Calculated properties

Within r2SCAN+rVV10, ZnSnSe2 in P-6m2 (remark: doubtful: the cell isn't fully relaxed) is found to have a cell volume V (Z = 2) of 244.6 Å³.